Computed values

Y2Au2Bi (P4/mbm)
functional: r²SCAN+rVV10
density of electronic states at εF: 0.44 per eV per atom

MgNa2O12Si5 clinopyroxene, conduction-band electrons
functional: r²SCAN + SOC
Seebeck coefficient (1e+18 cm⁻³ doping, 300 K): -390 μV/K
Seebeck coefficient (1e+19 cm⁻³ doping, 300 K): -200 μV/K
Seebeck coefficient (1e+20 cm⁻³ doping, 300 K): -60 μV/K

Zn3N2 (Ia-3)
functional: r2SCAN
energy above the convex hull: 0.0 meV atom⁻¹
E_coh: 2.83 eV atom⁻¹
mass density: 6.49 g/cc
measured: density = 6.22 g/cm³ (cubic D5_3 type)

Cu3Au-type GeMn3
functional: r2SCAN
enthalpy of formation: -0.07 eV atom⁻¹

AuPd4Ti (Cmme, no. 67)
functional: r2SCAN
density of electronic states at εF: 0.64 per eV per atom

B2CCeRh2 (I4/mmm, no. 139)
functional: r2SCAN
enthalpy of formation: -0.69 eV atom⁻¹

ordered Si0.5Ge0.5 (P3m1, no. 156), +4.5% biaxial strain in the (0001) plane
functional: HSE06
theoretical minimum direct band gap: 0.354 eV
total energy per atom referenced to zero strain: 51.98 meV atom⁻¹
direction-averaged in-plane stress σip (positive for tension): 7.981 GPa

GeNi3Zr4 (Pm, no. 6)
functional: PBEsol
incompressibility: 144 GPa

C2H7O2N3 (P-1, no. 2)
functional: r²SCAN+rVV10
incompressibility: 26 GPa

amorphous Ge12Si9As20Te19.5Se39.5
functional: r²SCAN+D3
remark: a learned potential made the glass
form. energy: -0.104 eV atom⁻¹

Ga6LaPd (P4/mmm, no. 123)
functional: r2SCAN
reflectivity for light of wavelength 450 nm: 57 %
reflectivity for light of wavelength 550 nm: 55 %
reflectivity for light of wavelength 633 nm: 55 %
reflectivity for light of wavelength 650 nm: 54 %

Cu4Ge4Sm3 (Immm, no. 71)
functional: r2SCAN
single-crystal elastic constant C44: 51.4 GPa
single-crystal elastic constant C55: 70.9 GPa
single-crystal elastic constant C66: 85.0 GPa

bodieite (Bi2O10STe2), C_O center, site 8f at 0.2 0.39 0.01, in the growth that favours it most
functional: r²SCAN with HSE06 band edges
remark: further charges may be stable
defect formation enthalpy with the Fermi energy at midgap: 4.66 eV

CaMnSiO4 (Cmcm)
functional: r²SCAN+U
largest local spin moment inside an integration sphere: 4.07 μ_B

Ga3Ge2La3 (Cmcm, no. 63)
functional: r2SCAN
plasma frequency ωp: 2.47 eV
rms Fermi velocity ⟨v_F²⟩^(1/2): 3.44 ×10⁵ m/s
ρλ: 30.3 ×10⁻¹⁶ Ω m²
lowest plasma frequency ωp: 2.32 eV
largest principal value of ωp: 2.58 eV
ρλ along the most favorable axis: 28.7 ×10⁻¹⁶ Ω m²

amorphous Fe65Co24B11
functional: r2SCAN
remark: a learned potential made the glass
phonon heat capacity Cv(100 K) in the harmonic approximation: 0.234 J g⁻¹ K⁻¹
phonon heat capacity Cv(150 K) in the harmonic approximation: 0.327 J g⁻¹ K⁻¹
phonon heat capacity Cv(200 K) in the harmonic approximation: 0.380 J g⁻¹ K⁻¹
phonon heat capacity Cv(250 K) in the harmonic approximation: 0.411 J g⁻¹ K⁻¹
phonon heat capacity Cv(300 K) in the harmonic approximation: 0.430 J g⁻¹ K⁻¹
phonon heat capacity Cv(400 K) in the harmonic approximation: 0.452 J g⁻¹ K⁻¹

AlGaMnO4 (Cmcm, no. 63)
functional: r²SCAN+U
modulus of rigidity: 52.2 GPa
tensile modulus: 140 GPa
Poisson's ratio: 0.34
mass density: 4.54 g/cc
bulk modulus (K): 147 GPa
universal elastic anisotropy index: 2.0

Ga2Pu (P6/mmm, no. 191)
functional: r2SCAN
Ga 4p electron count per atom (filled states): 1.8
occupied Ga 4p band centre relative to EF: -2.86 eV

Ca2GaSn2 (C2/m)
functional: r2SCAN
density of electronic states at εF: 0.36 per eV per atom

Li4Pu3S8Zr (R-3m, no. 166)
functional: HSE06
theoretical band gap: 0.00 eV

Cl3Cs2FPb (Immm, no. 71)
functional: r²SCAN+rVV10 shifted to the HSE06 gap
refractive index n (λ → ∞): 1.75
electronic dielectric constant: 3.06
RI at 589 nm: 1.80
long-wavelength refractive-index anisotropy: 0.136
birefringence at a wavelength of 589 nm: 0.171
V-number: 21

O8Pt3Zn2 (C2/m, no. 12), valence-band holes
functional: r²SCAN + SOC
maximum PF/τ at 300 K: 9.0 ×10¹⁰ W/(m K² s)
maximum PF/τ at 600 K: 18 ×10¹⁰ W/(m K² s)
maximum PF/τ at 900 K: 23 ×10¹⁰ W/(m K² s)

MgNa4Se6Si2 (C2, no. 5)
functional: HSE06
remark: doubtful
hole conductivity effective mass (directional harmonic mean): 1.299 mₑ

Cl6H5IrO2 (C2/c, no. 15)
functional: r²SCAN+rVV10
Cl 3p electron count per atom (filled states): 5.3
chlorine 3p band centre (filled states only, valence band top at zero): -2.20 eV

Fr2LiMnH6 (P-3m1)
functional: r2SCAN
absolute value of the spin moment μS at the Mn site (SOC included): 1.59 μ_B

GeO2 (germanium dioxide) (P4_2/mnm, no. 136), migration of the P interstitial, rutile, net charge +5
functional: HSE06
remark: r2SCAN's barrier changed by +0.40 eV from the smaller supercell to the larger, so it may not be converged in the cell's size
migration energy barrier along the [0 0 1] direction: 1.67 eV

SSb2Te2 (R-3m, no. 166)
functional: r²SCAN+rVV10
theoretical band gap: 0.28 eV

MoO3Y (Pnma, no. 62)
functional: r²SCAN+U
largest phonon frequency in the Brillouin zone: 686 cm^-1
zone-center wavenumber νLO of the highest longitudinal mode: 684 cm^-1
phonon band centre: 330 cm^-1
ΘD from the first moment of the phonon DOS: 632 K
widest gap in the phonon density of states: 35 cm^-1
ZPE: 61.3 meV atom⁻¹

PdTi2Te4 (C2/m)
functional: r2SCAN
enthalpy of formation: -0.72 eV atom⁻¹

As5GaIn6N2 (R3m, no. 160)
functional: PBEsol
V/N: 23.7 Å³/atom

Au2Rb2S4Ti (P4_2/mcm, no. 132)
functional: r²SCAN+rVV10
Vzz(Rb): -1.68 ×10²¹ V/m²
ηQ(Rb): 0.32
magnitude of CQ(Rb): 5.41 MHz
highest-frequency Rb NQR line: 2.75 MHz
Vzz(Ti): -1.04 ×10²¹ V/m²
ηQ(Ti): 0.00

BrF5Pb2Ra (P4/nmm, no. 129)
functional: r2SCAN
energy above the convex hull: 0.0 meV atom⁻¹
E_coh: 4.30 eV atom⁻¹
mass density: 7.63 g/cc
formation energy with SOC: -2.792 eV atom⁻¹